First-principles data

MACE-MPA-0 (machine-learned potential) predicts that InCu7O4 in C2/m has a cell volume of 346.6 Å³, a number of formula units Z of 2 and a volume per atom of 14.44 Å³.
r²SCAN gives BaBe3O4 in P6322 a conventional cell volume of 172.6 Å³ and a number of formula units Z of 2.
GGA-PBE predicts that Al4PAsSb2 in P3m1 has a unit cell volume of 207.7 Å³, a number of formula units Z of 1 and a volume per atom of 25.96 Å³.
SCAN gives L12 Pt3Ag in Pm-3m a conventional cell volume of 60.68 Å³ and a number of atoms in the cell of 4.
PBE+U predicts that RuVBa2O6 in Fmmm has a unit cell volume (40 atoms) of 518.0 Å³.
PET-OMAD-S (machine-learned potential) gives xenotime yttrium phosphate in I41/amd a unit-cell volume of 285.2 Å³ and a number of atoms in the cell of 24.
PET-OMat-S (machine-learned potential) gives LaLuO3 (lanthanum lutetium oxide) in P3m1 a unit-cell volume of 73.51 Å³, a number of atoms in the cell of 5 and a volume per atom of 14.70 Å³.
MACE-MPA-0 (machine-learned potential) predicts that antifluorite Mg2Sn in Fm-3m has a volume of the conventional unit cell of 310.9 Å³ and a number of formula units Z of 4.
MACE-MPA-0 (machine-learned potential) predicts that GaYN2 in Cm has a volume of the unit cell of 354.4 Å³ and a number of atoms in the cell of 24.
MACE-MPA-0 (machine-learned potential) predicts that FeCdO2 in P4/mmm has a unit cell volume of 50.73 Å³, a number of formula units Z of 1 and a volume per atom of 12.68 Å³.
r²SCAN+rVV10 predicts that AlTlSe2 in I4/mcm has a cell volume V of 413.8 Å³ and a number of formula units Z of 4.
SevenNet-0 (machine-learned potential) gives Sc2AsS in R-3m a cell volume V (hexagonal axes) of 232.0 Å³, a number of formula units Z of 3 and a volume per atom of 19.33 Å³.
PET-OMat-S (machine-learned potential) gives CoAgCu3 in Imm2 a unit cell volume (Z = 2) of 128.9 Å³.
SCAN gives Al2Ti3La3C2 in Fmmm a unit-cell volume (40 atoms) of 832.1 Å³ and a volume per atom of 20.80 Å³.
r²SCAN+rVV10 gives MgSO3·5H2O in P1 a unit cell volume (Z = 1) of 186.2 Å³.
PET-MAD-S 1.6 (machine-learned potential) predicts that ZnTl2F4 in I4/mmm has a volume of the conventional unit cell (Z = 2) of 233.9 Å³.